Calculations on Cs2H4Mg [No. 139] with r2SCAN-L yield a cell volume of 266.8 Å³ and a number of atoms in the cell of 14. With DFT (PBEsol), we obtain for HgS2Sn [No. 123] a volume of the conventional unit cell (4 atoms) of 87.18 Å³.